Calculated properties

Formula  Space group  Theory  Result
Pd4NiCoFe2P4  I-42m, No. 121  MACE-MPA-0 (machine-learned potential)  unit cell volume 305.3 Å³; number of atoms in the cell 24; volume per atom 12.72 Å³
AlGaPSb  P3m1, No. 156  MACE-MPA-0 (machine-learned potential)  unit cell volume 101.7 Å³; number of atoms in the cell 4